PBE+D3 predicts that Na3LiI4 (space group Pm-3m) (remark: doubtful: the cell and its end members may not have kept one structure) has an energy of mixing from NaI and LiI in the Fm-3m structure of 15.95 meV/atom.